Calculated properties

formula  space group  system  method  remark  result  expt.
boron occupying the silicon site at the interface of GaP grown on (001)-oriented silicon  -  1.69×10¹⁴ atoms/cm²  HSE06  -  interface segregation energy E_seg with respect to bulk Si -0.26 eV  -
tetragonal MnNi₅As  P4/mmm, No. 123  -  r2SCAN  -  4p orbital population per As atom (occupied states) 3.8; band center ε_4p − E_F of occupied As states -5.20 eV  -
RhPdPt  Pmmn  -  r2SCAN  -  ρ × λ (worst axis) 6.63 ×10⁻¹⁶ Ω m²  -
tetragonal MgCuP  P4/nmm, No. 129  XPS P 2p3/2 signal  HSE06  -  electron binding energy with the valence band edge E_v taken as zero 128.78 eV  -
orthorhombic MgIrGa₄  Pmma, No. 51  -  r2SCAN  -  11 component of the elastic stiffness tensor in Voigt notation 177 GPa; 12 component of the elastic stiffness tensor in Voigt notation 60.1 GPa; 13 component of the elastic stiffness tensor in Voigt notation 67.5 GPa; 22 component of the elastic stiffness tensor in Voigt notation 129 GPa; 23 component of the elastic stiffness tensor in Voigt notation 83.7 GPa; 33 component of the elastic stiffness tensor in Voigt notation 152 GPa  -
rhombohedral NiCr₃(OH)₆Cl₂  R3̄m, No. 166  -  r2SCAN+U  -  Cl quadrupolar coupling magnitude 2.89 MHz; highest pure quadrupole resonance frequency of chlorine 1.45 MHz  -
Cu(111)/HgF₂(111) stack  -  -  r2SCAN+rVV10  this method failed a lab check: work of separation  interfacial work of separation 1.81 J m⁻²  -
orthorhombic Nb₃Mn₃ZnSi₂(001) surface  Pnma, No. 62  -  r2SCAN  -  surface energy γ 2.26 J m⁻²  -
rhombohedral GeHfO₃  R3m, No. 160  -  PBEsol  -  computed minimum direct band gap 3.581 eV  -
monoclinic BaNiSn  P2₁/c, No. 14  -  r2SCAN  -  average Bader volume per Ba atom 29.0 Å³; average Bader volume per Ni atom 20.1 Å³; average Bader volume per Sn atom 33.6 Å³  -
triclinic KV₄(P₄O₁₃)(PO₄)(P₂O₇)  P1̄, No. 2  -  r2SCAN+U  -  3p orbital population per K atom (occupied states) 6.0; K 3p-band center vs. VBM (occupied states) -12.80 eV; 3d orbital population per V atom (occupied states) 3.0; V 3d-band center vs. VBM (occupied states) -2.30 eV; 3p orbital population per P atom (occupied states) 1.1; P 3p-band center vs. VBM (occupied states) -6.98 eV  -
tetragonal Y₄SnTe₃  I4/mmm, No. 139  -  r2SCAN+rVV10  -  color coordinate L* 65; color coordinate a* -2; colour coordinate b* 3; C* value in CIELAB color space 3  -
P63/mmc K3As(10-10) on P-3m1 SrMg2As2(0001)  -  -  r2SCAN+rVV10 with HSE06 band edges  -  valence-band offset (K₃As minus SrMg₂As₂) 0.58 eV; conduction-band offset (K₃As minus SrMg₂As₂) -0.55 eV  -
hexagonal GdMgPd  P6̄2m, No. 189  -  r2SCAN  -  imaginary part of the interband dielectric function at 3 eV 8.5; imaginary part of the interband dielectric function at 5 eV 5.6  -
monoclinic CsRbK₂Sb₂O₅  Cm, No. 8  -  r2SCAN  -  energy above the hull (EAH) 21 meV atom⁻¹; cohesive energy (E_coh) 3.68 eV per atom; crystal density 3.95 g/cm3; DFT+SOC formation energy -1.640 eV per atom  -
La2MgTiO6  P21/c  on the r2SCAN structure  r2SCAN with spin-orbit coupling  -  computed E_g 3.67 eV  -
tetragonal Sr₂Lu₂O₅  P4/mmm, No. 123  -  v2-sregTM  -  computed E_g 2.21 eV  -
fluorite thorium dioxide  -  -  r2SCAN  -  enthalpy of formation -4.19 eV per atom  formation enthalpy -1226.4 kJ/mol (fluorite, 298 K, combustion calorimetry)
triclinic Ge₃As₂Se₃  P1, No. 1  -  r2SCAN+rVV10  -  cell volume per atom 25.8 Å3/atom  -
monoclinic europium oxysulfate (Eu₂O₂(SO₄))  C2/c, No. 15  -  HSEsol  -  computed minimum direct energy gap 3.06 eV  -
tri-alpha-PbO2-type zinc tantalate  -  -  r2SCAN  -  average self-force constant of Zn 128 N/m; average self-force constant of Ta 478 N/m; average self-force constant of O 233 N/m  -
orthorhombic TmTa₂N₄  Cmcm, No. 63  -  r2SCAN, quasi-harmonic to first order  -  average linear CTE at 300 K (r2SCAN) 7.3 10⁻⁶/K; average linear thermal expansion coefficient from 300 to 1000 K calculated with r2SCAN 8.48 10⁻⁶/K; mode-averaged Grüneisen parameter at 300 K calculated with the r²SCAN functional 2.15; isochoric temperature derivative of pressure at 300 K from r2SCAN 5.90 MPa/K  -
rhombohedral YSc(BO₃)₂  R3̄, No. 148  -  r2SCAN  without LO-TO splitting  maximum zone-center phonon frequency (no LO-TO splitting) 1241 1/cm  -
AuBr(001)/CuCrO₂(11̄02) interface  -  -  r2SCAN+rVV10 with HSE06 band edges  -  valence-band offset (AuBr minus CuCrO₂) -0.253 eV; conduction-band offset (AuBr minus CuCrO₂) -1.01 eV  -
monoclinic Ba₃ZnIrO₆  C2/c, No. 15  -  HSE06  -  computed E_g 1.35 eV  -
LaCu2O4  I41/a  -  r2SCAN  -  shear modulus G 51.7 GPa; elastic modulus (E) 140 GPa; negative ratio of transverse to axial strain 0.35; crystal density 6.51 g/cm3; bulk modulus 153 GPa; universal anisotropy 1.4  -
tetragonal Mn₃NiIr₁₂  P4/mmm, No. 123  -  r2SCAN  -  μ_0M 0.009 T; spin polarization at E_F 17 %  -
DyAl3(BO3)4  R32  holes  HSE06  The holes are so heavy that they may hop rather than move in bands, which the calculation assumes  thermoelectric power (TEP) at 900 K with doping of 1e+18 per cubic centimetre 962 μV/K; thermoelectric power (TEP) at 900 K with doping of 1e+19 per cubic centimetre 764 μV/K; thermoelectric power (TEP) at 900 K with doping of 1e+20 per cubic centimetre 566 μV/K; thermoelectric power (TEP) at 900 K with doping of 1e+21 per cubic centimetre 368 μV/K  -
monoclinic La₃Au₂Ga₄  C2/m, No. 12  -  r2SCAN  -  color coordinate L* 79; color coordinate a* 3; colour coordinate b* 4; C* value in CIELAB color space 5  -
cubic MgY₃C  Pm3̄m, No. 221  uniaxially strained by +1% along [110]  HSE06  without LO-TO splitting  maximum zone-center phonon frequency (no LO-TO splitting) 280 1/cm  -
Na3SbS4  I-43m  -  r2SCAN  -  computed E_g 2.42 eV  -
monoclinic Sr(IO₃)₂·H₂O  C2/c, No. 15  -  r2SCAN shifted to the HSE06 gap  -  energy at which direct absorption first reaches 1 per micrometre 5.23 eV; computed E_onset − E_g 0.17 eV; energy at which direct absorption first reaches 10 per micrometre 5.29 eV; α_direct at λ = 589 nm 0.00 per μm; ideal solar cell efficiency for a 0.5 μm thick absorber with direct absorption only 0.0 %  -